First-principles data

CsPbSn (P4/nmm) | DFT (r2SCAN) | volume of the unit cell (Z = 2) 254.0 Å³ | volume per atom 42.33 Å³